Computed values

* LiCoSe2 (P-3m1, No. 164): r2SCAN shifted to the HSE06 gap theoretical onset above band gap 0.64 eV, onset of direct absorption at 10 per μm 1.86 eV, direct absorption at 589 nm 38 per μm, efficiency of an ideal solar cell 0.5 μm thick by direct absorption 15.4 %
* CoPt2 (I4/mmm), (100) surface, 6.7 Å film: r2SCAN+rVV10 (remark: doubtful: it includes the strain energy of another functional's geometry) surface energy 2.5 J/m2
* CeHoZn2As2O2 (P4mm, No. 99): DFT (r2SCAN) (remark: 4f levels left out) net moment without the 4f moments of Ho 1 μB per formula unit, magnetisation without the 4f moments of Ho 0.082 T
* Y2Zn17 (R-3m, No. 166): DFT (r2SCAN) mean Bader basin volume (Y) 16.4 Å³, mean Bader basin volume (Zn) 15.3 Å³
* Y3Ge5 (001)/Ta2C (0001): r2SCAN+rVV10 work of separation 3.77 J/m², shortest distance across 2.52 Å, contact potential -0.626 eV
* Sc6RuTe2 (P-62m, No. 189): DFT (r2SCAN) nearest neighbours (Sc–Ru) 2.66 Å, nearest neighbours (Sc–Te) 3.01 Å
* Rh2MoO6 (001) (P42/mnm, No. 136), 18.0 Å thick: DFT-LDA (remark: doubtful: it includes the strain energy of another functional's geometry) surface energy 1.9 J/m2
* Ti4TaMn5 (P4/mmm, No. 123): DFT (r2SCAN) absorption of a small sphere in water (400 to 700 nm) 9.7 μm²/μm³, absorption of a small sphere in water (700 to 1350 nm) 5.5 μm²/μm³
* Ag4InGa2 (Cmmm): DFT (r2SCAN) electrons per atom (filled shells, Ga 4s) 1.4, band centre from the Fermi level (filled shells, Ga 4s) -6.30 eV, electrons per atom (filled shells, Ga 4p) 2.3, band centre from the Fermi level (filled shells, Ga 4p) -3.36 eV
* Rb2NaRhF6 (110) (Fm-3m, No. 225), 9.0 Å thick: r2SCAN+D3(BJ) surface electron affinity 3.5 eV
* Co3Al2Ge2 (Immm, No. 71): DFT (r2SCAN) formation energy -0.3 eV/atom
* Ba3Sb2O6 (P-1): DFT (r2SCAN) electron density of states mass 4.5 m_e, effective density of conduction states at 300 K 2.4e+20 per cm³, distance to the next conduction band 0.03 eV, hole mass 11 m_e, hole density of states mass 6.5 m_e, effective density of valence states at 300 K 4.1e+20 per cm³
* Sc6ZnSb2 (P-62m, No. 189): DFT (r2SCAN) net spin moment (with spin-orbit coupling) 6.09 μB per formula unit
* K3Cd2PuO6 (C2/m, No. 12): DFT (r2SCAN) volume 15 Å³/atom
* Cd0.938Pd0.062Se (P63mc), random alloy: r2SCAN+rVV10 formation energy -0.7 eV/atom
* Ni3Cu4Zn (C2/m): DFT (r2SCAN) resistivity times mean free path along worst axis 10.6 ×10⁻¹⁶ Ω m²